Simulation summary

Ta₂VAlN₂ in P4/nmm, #129 by r2SCAN -> formation enthalpy -0.81 eV atom⁻¹
Bi₆SbO₁₂ in R-3, #148 by r2SCAN -> unscreened Drude plasma frequency ħω_p 1.32 eV, minimum principal-axis bare plasma energy ħω_p,min 1.17 eV, lowest plasmon frequency 0.71 eV, photon-energy span of the clear window above the plasmon 0.48 eV, opaque-surface solar absorptance α_sol 83 %, T_lum (film thickness 10 nm) 88 %
ordered Ti₀.₂₅Zr₀.₇₅O₂ in P-4m2, #115 by MACE-MPA-0 (machine-learned potential) -> cell volume per atom 11.4 A^3/atom
Nb3V3Sb2 in Pmm2 by r2SCAN -> formation enthalpy -0.25 eV atom⁻¹
hexagonal La₂O₃ in P-3m1, #164, defect pair of the O self-interstitial and an Al-on-La substitution by HSE06 (remark: the host may rearrange around Al_La–O_i(+2); the host may rearrange around O_i(+2)) -> binding energy E_b (Fermi level at the host's own trapped hole's level, positive = bound) 0.04 eV
non-crystalline Ge₂₅Sb₉Te₄₀Se₂₆ by r²SCAN+rVV10 (remark: a learned potential made the glass) -> density 5.081 g cm⁻³, E 19.203 GPa, average coordination number 2.633, bond length averaged over all bonds 2.599 Å, per-atom formation energy -0.051 eV atom⁻¹
Cd₂OTe in I-42d, #122, electron carriers by r²SCAN + SOC (remark: The undoped crystal's own electrons and holes change the coefficient by 10 μV/K or more up to 10¹⁸ per cm³ at 300 K, up to 10¹⁹ at 600 K and up to 10¹⁹ at 900 K, and the second set's often at heavier doping and lower temperature too. Those values hang on the gap, and on giving electrons and holes the same relaxation time. r2SCAN usually makes a gap too narrow. HSE06 gives these bands a gap of 0.41 eV) -> Seebeck coefficient at 600 K and a carrier concentration of 1e+18 cm⁻³ -70 μV/K, Seebeck coefficient at 600 K and a carrier concentration of 1e+19 cm⁻³ -76 μV/K
AuZn₂ in I4/mmm, #139 by r2SCAN -> formation enthalpy -0.17 eV atom⁻¹
B1 MgO(100) covered by trigonal IrGe₄(10-10) by r²SCAN+rVV10 (remark: this method failed a lab check: work of separation) -> work of separation 0.527 J m-2
AuAlTe2 in Pccm, electrons by HSE06 + SOC -> Seebeck coefficient at 300 K and a carrier concentration of 1e+18 cm⁻³ -352 μV/K, Seebeck coefficient at 300 K and a carrier concentration of 1e+19 cm⁻³ -168 μV/K, Seebeck coefficient at 300 K and a carrier concentration of 1e+20 cm⁻³ -50 μV/K
monoclinic GaAlO3 in C2/m by r²SCANh -> formation enthalpy -2.73 eV atom⁻¹
K₂MgH₄ in I4/mmm, #139, Al-on-Mg substitution by r²SCAN with HSE06 band edges -> (+/0) charge transition level above the VBM 4.14 eV, (+/0) charge transition level below the CBM 0.37 eV
Hg₃AsS₄Br in P6₃mc, #186 by r²SCAN shifted to the HSE06 gap -> ordinary refractive index at 589 nm 2.91, refractive index at 589 nm for light polarized along c 2.49
ZrPd₆Bi in P4/mmm, #123 by r²SCAN+rVV10 -> net magnetic moment μ 0.00 μ_B/atom
AgZn₂BO₄ in I-42m, #121 by phonons at Γ and the response to a field (r²SCAN) -> zero-frequency dielectric constant ε(0) given to AMSET 10.3, polar phonon effective energy ħω_eff 62 meV
Rb₂PO₃F in Pnma, #62 by r2SCAN -> elastic shear modulus 11.8 GPa, E 31.2 GPa, transverse contraction ratio 0.32, density 3.52 g cm⁻³, B 29.4 GPa, universal anisotropy factor A_U 0.84